Simulation summary

According to r²SCAN, sodium nickel titanium fluoride (NaNiTiF7) (space group Imma, #74) (element: Na) has an energy above hull (E_hull) of the Na-free host framework of 56 meV per atom.